{"formula": "half-Heusler SnNiZr", "xc": "BEEF-vdW", "unit cell volume (Z = 4) [Å³]": 235.7}
{"formula": "Sn2AuNi5", "sg": "Amm2", "xc": "GGA-PBE", "cell volume (Z = 2) [Å³]": 228.9}
{"formula": "chalcopyrite SnZnP2", "xc": "vdW-DF2", "unit cell volume [Å³]": 401.6, "number of formula units Z": 4}
{"formula": "WNb2VSe8", "sg": "Pmm2", "xc": "rVV10", "unit cell volume [Å³]": 266.2, "number of formula units Z": 1, "volume per atom [Å³]": 22.18}
{"formula": "WPdSe4", "sg": "P2/m", "xc": "vdW-DF-cx", "cell volume V [Å³]": 127.4, "number of atoms in the cell": 6}
{"formula": "LiFeO6Cl", "sg": "P312", "xc": "r2SCAN+rVV10", "unit cell volume [Å³]": 85.03, "number of formula units Z": 1, "volume per atom [Å³]": 9.448}
{"formula": "Al2W3Ti3", "sg": "R32", "xc": "r²SCAN", "cell volume (hexagonal axes, Z = 3) [Å³]": 378.2}
{"formula": "BiSbIBr", "sg": "C2/m", "xc": "r2SCAN+rVV10", "conventional cell volume [Å³]": 572.8, "number of formula units Z": 4}
{"formula": "PtNi3Si2", "sg": "P-6m2", "xc": "SCAN", "unit cell volume (6 atoms) [Å³]": 69.70, "volume per atom [Å³]": 11.62}
{"formula": "Ti3Ir2CoAl3", "sg": "P-62m", "xc": "r2SCAN+rVV10", "volume of the conventional unit cell [Å³]": 130.8, "number of formula units Z": 1}
{"formula": "AuRh2Co", "sg": "I-4m2", "xc": "r²SCAN", "cell volume V (Z = 2) [Å³]": 114.0}
{"formula": "CsI4", "sg": "P21/c", "xc": "GGA-PBEsol", "cell volume (Z = 4) [Å³]": 907.1}
{"formula": "RuCo", "sg": "P4/mmm", "xc": "GGA-PBEsol", "cell volume V (Z = 1) [Å³]": 23.44}
{"formula": "AlAuHf", "sg": "Amm2", "xc": "r2SCAN+D3(BJ)", "unit-cell volume [Å³]": 106.4, "number of formula units Z": 2}
{"formula": "ZnVTi2", "sg": "P4/mmm", "xc": "r²SCAN", "cell volume [Å³]": 62.76, "number of formula units Z": 1}
{"formula": "TiAg2BaTe4", "sg": "I-42m", "xc": "r2SCAN+rVV10", "volume of the conventional unit cell [Å³]": 519.2, "number of formula units Z": 2}
{"formula": "Ag4CaP2", "sg": "P42/mnm", "xc": "PET-MAD-S 1.6 (machine-learned potential)", "cell volume [Å³]": 262.8, "number of formula units Z": 2}
{"formula": "GaSb", "sg": "I-4m2", "xc": "DFT-LDA", "volume of the conventional unit cell (Z = 2) [Å³]": 88.61}
{"formula": "Zr3CN2", "sg": "Immm", "xc": "PET-OMat-S (machine-learned potential)", "unit cell volume [Å³]": 149.4, "number of atoms in the cell": 12}
{"formula": "GaCs6BAs4", "sg": "C2", "xc": "r²SCAN", "unit cell volume [Å³]": 1024, "number of formula units Z": 2}
{"formula": "Fe2Ba2O7", "sg": "R3m", "xc": "r²SCAN", "volume of the conventional unit cell (hexagonal axes, 66 atoms) [Å³]": 1048, "volume per atom [Å³]": 15.88}
{"formula": "CuAg2Mo", "sg": "I4/mmm", "xc": "r²SCAN", "volume of the conventional unit cell [Å³]": 123.2, "number of formula units Z": 2, "volume per atom [Å³]": 15.40}
{"formula": "MoWTaSi6", "sg": "Fmm2", "xc": "PET-MAD-S 1.6 (machine-learned potential)", "volume of the conventional unit cell [Å³]": 490.3, "number of formula units Z": 4, "volume per atom [Å³]": 13.62}
{"formula": "quartz-type BAsO4", "xc": "GGA-PBE", "unit cell volume [Å³]": 194.9, "number of formula units Z": 3}